{"compound": "CuInCr4Se8", "space_group": "F-43m", "method": "DFT (r2SCAN)", "mean Cu Bader volume [Å³]": 16.2, "mean In Bader volume [Å³]": 20.5, "mean Cr Bader volume [Å³]": 10.8, "mean Se Bader volume [Å³]": 27.6}
{"compound": "In3VO6", "space_group": "R-3", "method": "r2SCAN+U", "mean In Bader volume [Å³]": 12.3, "mean V Bader volume [Å³]": 7.9, "mean O Bader volume [Å³]": 13.2}
{"compound": "Zr4PtC2", "space_group": "Cmcm", "method": "DFT (r2SCAN)", "mean Zr Bader volume [Å³]": 13.9, "mean Pt Bader volume [Å³]": 28.5, "mean C Bader volume [Å³]": 15.5}
{"compound": "Ca2Au3Sn", "space_group": "Fmmm", "method": "DFT (r2SCAN)", "mean Ca Bader volume [Å³]": 13.9, "mean Au Bader volume [Å³]": 28.4, "mean Sn Bader volume [Å³]": 27.3}
{"compound": "YInWO6", "space_group": "P4_2nm", "method": "DFT (r2SCAN)", "mean Y Bader volume [Å³]": 12.4, "mean In Bader volume [Å³]": 11.8, "mean W Bader volume [Å³]": 8.6, "mean O Bader volume [Å³]": 13.9}
{"compound": "LaAu3Sn2", "space_group": "Immm", "method": "DFT (r2SCAN)", "mean La Bader volume [Å³]": 21.4, "mean Au Bader volume [Å³]": 25.1, "mean Sn Bader volume [Å³]": 22.2}
{"compound": "Y6Ag5Ge", "space_group": "Cmmm", "method": "DFT (r2SCAN)", "mean Y Bader volume [Å³]": 17.0, "mean Ag Bader volume [Å³]": 29.8, "mean Ge Bader volume [Å³]": 32.3}
{"compound": "Na2LiIBr6", "space_group": "P1", "method": "r2SCAN+rVV10", "mean Na Bader volume [Å³]": 10.2, "mean Li Bader volume [Å³]": 3.9, "mean I Bader volume [Å³]": 31.1, "mean Br Bader volume [Å³]": 41.4}
{"compound": "Sc3Ag2In", "space_group": "P4/mmm", "method": "DFT (r2SCAN)", "mean Sc Bader volume [Å³]": 12.5, "mean Ag Bader volume [Å³]": 28.0, "mean In Bader volume [Å³]": 31.1}
{"compound": "Cs2CaCdCl6", "space_group": "Fm-3m", "method": "r2SCAN+rVV10", "mean Cs Bader volume [Å³]": 37.9, "mean Ca Bader volume [Å³]": 12.6, "mean Cd Bader volume [Å³]": 15.3, "mean Cl Bader volume [Å³]": 32.1}
{"compound": "K4YNp3S8", "space_group": "R-3m", "method": "r2SCAN+rVV10", "mean K Bader volume [Å³]": 20.9, "mean Y Bader volume [Å³]": 14.8, "mean Np Bader volume [Å³]": 21.2, "mean S Bader volume [Å³]": 33.0}
{"compound": "Tl3Cd2UTe6", "space_group": "C2/m", "method": "r2SCAN+rVV10", "mean Tl Bader volume [Å³]": 31.0, "mean Cd Bader volume [Å³]": 20.2, "mean U Bader volume [Å³]": 22.3, "mean Te Bader volume [Å³]": 39.1}
{"compound": "LaMgZn", "space_group": "Pmma", "method": "DFT (r2SCAN)", "mean La Bader volume [Å³]": 26.9, "mean Mg Bader volume [Å³]": 18.5, "mean Zn Bader volume [Å³]": 27.0}
{"compound": "YSc2GaO", "space_group": "P4/mmm", "method": "DFT (r2SCAN)", "mean Y Bader volume [Å³]": 16.3, "mean Sc Bader volume [Å³]": 13.1, "mean Ga Bader volume [Å³]": 34.6, "mean O Bader volume [Å³]": 12.0}
{"compound": "Rh3Bi2As2", "space_group": "P2_1/c", "method": "DFT (r2SCAN)", "mean Rh Bader volume [Å³]": 17.9, "mean Bi Bader volume [Å³]": 24.3, "mean As Bader volume [Å³]": 19.6}
{"compound": "Co5Zn2GaB2", "space_group": "P4/mbm", "method": "DFT (r2SCAN)", "mean Co Bader volume [Å³]": 10.8, "mean Zn Bader volume [Å³]": 10.5, "mean Ga Bader volume [Å³]": 11.6, "mean B Bader volume [Å³]": 7.0}